Simulation summary

According to HSE06+SOC, the AlN/InAlN (12.5% In) heterojunction, strained to AlN (0001) has a band offset CBM(In0.125Al0.875N) − CBM(AlN) of -0.892 eV, a calculated Eg(AlN) of 5.64 eV and a calculated Eg(In0.125Al0.875N) of 4.46 eV.